DFT results

crystal  space group  theory  gain of a spin spiral over the lowest collinear order [meV per magnetic atom]  angle from collinear of the spiral's nearest spins that turn [°]  twist of the spin spiral [° per nm]
MnSO₃  R-3, rhombohedral  r2SCAN+U  0.0  0.00  0